DFT results

Within r2SCAN+U, RbCrMo2O8 (space group P-3, no. 147) is found to have an energy above the hull (EAH) of 0.0 meV/atom and a density of 3.76 g/cm^3.

Na2TlTiCl6 (space group P1, no. 1) was studied in r2SCAN+U+rVV10, where its electron DOS mass mde equals 7.0 mₑ, its Nc at 300 K equals 4.6e+20 cm^-3, its splitting between the lowest CB and the next like-spin CB equals 0.01 eV, its opposite-spin CB edge relative to the overall CB minimum equals 0.63 eV, its hole effective mass equals 3.4 mₑ and its hole DOS mass mdh equals 2.3 mₑ.

PdTiO4 (space group Cmmm, no. 65) was studied in HSE06 hybrid DFT, where its high-frequency dielectric constant equals 8.25, its n equals 2.87, its n_max − n_min equals 0.312, its sub-gap reflectivity R equals 0.234 and its electronic contribution to the polarizability equals 10.7 Å³ per formula unit.

Within r2SCAN with HSE06 band edges, O on Sb's site in YNiSb (space group F-43m) (in the growth that favours it most) is found to have a ΔEf(q = +1) with the Fermi energy at the VBM of 4.38 eV and a ΔEf(q = 0) with the Fermi energy at the VBM of 4.49 eV.

The 119Sn Mössbauer effect in Mg8Pd2Sn (space group Imm2, no. 44) was studied in r2SCAN meta-GGA, where its Sn Mössbauer shift δ (w.r.t. CaSnO3 or SnO2) equals 1.95 mm/s, its Sn quadrupole splitting equals -0.16 mm/s, its EFG tensor eigenvalue Vzz for Sn equals 1.92 ×10²¹ V/m² and its (Vxx − Vyy)/Vzz at the Sn site equals 0.31.

Within r2SCAN + spin-orbit coupling, Ni9PdSb2 (space group P4/mmm, no. 123) is found to have a Pd orbital moment for magnetization along the c axis of 0.030 Bohr magnetons and a m_orb(Pd) for M ∥ a of 0.022 Bohr magnetons.

Within r2SCAN meta-GGA, Pb2Ge(SeO3)4 (space group P21/c, no. 14) (at 300 K) is found to have a phonon frequency at which cumulative κ_lat reaches 50% of the total of 30 cm⁻¹ and a phonon frequency at which cumulative κ_lat reaches 90% of the total of 142 cm⁻¹.

Within r2SCAN+U shifted to the HSE06 gap, MnTi2O4 (space group I41/a, no. 88) is found to have a calculated absorption threshold measured from the band-gap energy of 0.48 eV, a direct absorption onset at α = 10 μm⁻¹ of 2.60 eV, an α_direct at λ = 589 nm of 2.0 per μm and a limiting efficiency of a 0.5-micrometre-thick solar cell based on the direct absorption spectrum of 16.7 %.